Computed values

Task: estimate the r²SCAN result for Nd₂MoO₆ (space group I4₁/acd, tetragonal).
Answer: electronic contribution to the dielectric constant 4.25, ionic dielectric constant 9.67, RI 2.06, optical birefringence 0.002, reflectivity below the band gap 0.120 and αe 15.9 Å³ per formula unit